Simulation summary

* GdBO3 in C2/c: DFT (r2SCAN) (remark: without LO-TO splitting) highest zone-center phonon 1183 cm-1
* IrSi₃P₃ in P2₁, no. 4: r2SCAN + spin-orbit coupling undoped Seebeck coefficient (900 K) -386 μV/K
* Ba2V3F12 in P-1: r2SCAN+U magnetisation 0.35 T
* TaMoS₄ in Pm, no. 6: r2SCAN+rVV10 energy above hull 8 meV/atom, cohesive energy 5.53 eV/atom, density 5.99 g/cm³, formation energy with spin-orbit coupling -1.090 eV/atom
* Rb₂AgTaS₄ in Fddd, no. 70: r2SCAN+rVV10 mean Bader basin volume (Rb) 28.7 Å³, mean Bader basin volume (Ag) 22.1 Å³, mean Bader basin volume (Ta) 14.1 Å³, mean Bader basin volume (S) 34.5 Å³
* film of LiO(0001) [P6₃/mmc] on Nb₂O₅(100) [C2/c]: r2SCAN+rVV10 work of separation 0.62 J/m², shortest distance across 1.91 Å, interface dipole -1.34 eV
* BaAuAs in P6₃/mmc, no. 194, electron carriers: r2SCAN + spin-orbit coupling (remark: The undoped crystal's own electrons and holes change the coefficient by 10 μV/K or more up to 10²⁰ per cm³ at 300 K, up to 10²⁰ at 600 K and up to 10²⁰ at 900 K, and the second set's often at heavier doping and lower temperature too. Those values, of which some even have their sign reversed, hang on the overlap, and on giving electrons and holes the same relaxation time. r2SCAN can close a real gap) Seebeck coefficient at 300 K (doping 1e+18 per cm³) 14 μV/K, Seebeck coefficient at 300 K (doping 1e+19 per cm³) 11 μV/K, Seebeck coefficient at 300 K (doping 1e+20 per cm³) -45 μV/K, Seebeck coefficient at 300 K (doping 1e+21 per cm³) -23 μV/K
* tin disulfide (SnS₂) in Fd-3m, no. 227, Nb-for-Sn substitution: r2SCAN with HSE06 band edges (remark: further charges may be stable) unpaired electrons (charge +1) 0.00, unpaired electrons (charge 0) 1, unpaired electrons (charge -1) 2
* uranium arsenide (UAs) in Pm-3m, no. 221: MACE-MPA-0 (machine-learned potential) longitudinal speed of sound in a polycrystal 3.387 km/s, transverse speed of sound in a polycrystal 1.500 km/s, elastic Debye temperature 181.9 K
* SbOF₃ in Immm, no. 71: r2SCAN+rVV10 energy above hull 37 meV/atom, cohesive energy 3.80 eV/atom, density 5.21 g/cm³, formation energy with spin-orbit coupling -2.134 eV/atom
* rock-salt scandium monoselenide, -1.5% biaxial strain parallel to (111): TASK density of states within about 0.2 eV of the Fermi level 0.574 states/eV per atom, mean Fermi velocity 6.854 10⁵ m/s
* Y₃PtAl₃Sn₂ in P-62m, no. 189: DFT (r2SCAN) states at the Fermi level 0.44 per eV per atom
* CaZn₂Br₆·6H₂O in C2/m, no. 12: r2SCAN+rVV10 shifted to the HSE06 gap refractive index at 589 nm (at 14° from c) 1.69, refractive index at 589 nm (along b) 1.72, refractive index at 589 nm (at 37° from a) 1.73
* Sc₅Si₃ in P6₃/mcm, no. 193, Y-for-Sc substitution (15-fold site), 1 of 30 replaced: optB88-vdW (remark: doubtful: it includes the strain energy of another functional's geometry) substitution energy 0.14 eV
* amorphous Hf45Mg39Zr16 oxynitride with 7% N: r2SCAN+rVV10 (remark: a learned potential made the glass; this method failed its lab check; its conductivities tend to be low) Allen-Feldman thermal conductivity (100 K) 0.402 W/(m K), Allen-Feldman thermal conductivity (150 K) 0.577 W/(m K), Allen-Feldman thermal conductivity (200 K) 0.707 W/(m K), Allen-Feldman thermal conductivity (250 K) 0.800 W/(m K), Allen-Feldman thermal conductivity (400 K) 0.946 W/(m K), Allen-Feldman thermal conductivity (500 K) 0.990 W/(m K)
* lead bismuth niobate (PbBi₂Nb₂O₉) in Cmc2₁, no. 36: hybrid DFT (HSE06) theoretical band gap 3.45 eV [measured: band gap = 2.88 eV (Aurivillius, undoped, single-phase)]
* BiO₂(100) [C2/c] covered by Rb₃AuO(110) [Pm-3m]: r2SCAN+rVV10 with HSE06 band edges valence offset (film less substrate) 1.68 eV, conduction offset (film less substrate) 0.342 eV
* BaPbAl₄Se₄Te₄ in C222, no. 21: AM05 (remark: doubtful: it includes the strain energy of another functional's geometry) formation energy -0.80 eV/atom
* junction between AlAs₁₋ₓSbₓ (x = 0.8125) and Al₀.₀₆₂₅Ga₀.₉₃₇₅As₀.₃₁₂₅Sb₀.₆₈₇₅ on Al₀.₀₆₂₅Ga₀.₉₃₇₅As₀.₃₁₂₅Sb₀.₆₈₇₅(001): HSE06 + spin-orbit coupling electron barrier from the first layer into the second -0.344 eV, hole barrier from the first layer into the second -0.320 eV, theoretical first layer's gap 1.34 eV, theoretical second layer's gap 0.680 eV
* GaB₃N₄ in Cm, no. 8: DFT (PBEsol) static dielectric constant 8.9
* Ruddlesden-Popper strontium orthostannate in I4/mmm, no. 139: hybrid DFT (HSE06) electronic permittivity 3.50, refractive index 1.87, birefringence 0.022, reflectance below the gap 0.092, electronic polarisability 11.3 Å³ per formula unit
* LaPt₂In₂B in P4/mmm, no. 123: DFT (r2SCAN) (remark: without LO-TO splitting) highest zone-center phonon 372 cm-1
* Ca₂SiTe₄ in Imma, no. 74, Imma-ordered, unlike-pair fraction 46%: MACE-MPA-0 (machine-learned potential) energy relative to the Cmmm order 126.5 meV/atom
* MgCdZn₂O₄ in I-42m, no. 121: DFT (r2SCAN) lowest optical phonon at the zone centre (negative if imaginary) 111.9 cm⁻¹, mean lattice thermal conductivity at 300 K 14.78 W/(m K), lattice thermal conductivity across the c axis at 300 K 15.58 W/(m K), lattice thermal conductivity along the c axis at 300 K 13.18 W/(m K), mean lattice thermal conductivity at 300 K with a single isotope of each element 15.51 W/(m K)
* Rb₆AgCl₈ in R-3, no. 148: r2SCAN+rVV10 magnetisation 0.025 T, spin polarisation at Fermi level -100 %
* Ga₅AlN₂As₄ in Cm, no. 8, under uniaxial strain of +3% in the [001] direction: SCAN density of states within about 0.4 eV of the Fermi level 0.028 states/eV per atom
* BaSi₄O₉ in P-6c2, no. 188: DFT (r2SCAN) Frohlich mass (hole) 3.4 m_e, Frohlich mass (electron) 0.62 m_e
* KBr₂ in C2/m, no. 12, (100)-plane biaxial strain: +4.5%, cell clamped out of plane: DFT (PBEsol) lowest optical phonon at the zone centre (negative if imaginary) 26.07 cm⁻¹
* Te₃Se(112) surface in C2/m, no. 12: r2SCAN+rVV10 (remark: perhaps lowered by a distortion) surface energy 0.26 J/m2
* EuAl₂Se₂S₂ in Cccm, no. 66: r2SCAN+rVV10 shifted to the HSE06 gap refractive index at 589 nm (along a) 2.22, refractive index at 589 nm (along b) 2.15, refractive index at 589 nm (along c) 2.19
* InAl₃S₄ in P6₃mc, no. 186: rVV10 elastic constant C13 12.50 GPa, elastic constant C33 40.85 GPa, elastic constant C44 9.27 GPa, Poisson's ratio (Hill average) 0.267
* InAl₆Sb₃As₄ in C2/m, no. 12, 2 GPa: DFT (PBEsol) density of states within about 0.4 eV of the Fermi level 0.355 states/eV per atom